DFT results

LiCrGe2O6 (No. 15) | HISS | calculated band-gap energy: 5.9 eV